DFT results

crystal  space group  case  functional  result
Pa3Ir3Sb4  I-43d  element: Sb  r2SCAN, harmonic  ratio of the frequencies just above and just below the lowest phonon gap in r2SCAN (1 for a gapless spectrum) 1; r2SCAN zero-point vibrational energy 22.0 meV atom⁻¹; harmonic vibrational entropy at 298 K from r2SCAN 411 J/(mol K); Sb phonon band center from r2SCAN 142 cm⁻¹; antimony mean force constant ⟨F⟩ calculated with r2SCAN 156 N/m; one-dimensional root-mean-square displacement of antimony at 0 K from r2SCAN 0.0335 Å
MgSi(OH)6  R3  -  r2SCAN+D3, harmonic  ratio of the frequencies just above and just below the lowest phonon gap in r2SCAN (1 for a gapless spectrum) 1.04; r2SCAN zero-point vibrational energy 187.2 meV atom⁻¹; harmonic vibrational entropy at 298 K from r2SCAN 137 J/(mol K); isochoric heat capacity at 298 K from r2SCAN harmonic lattice dynamics 172 J/(mol K)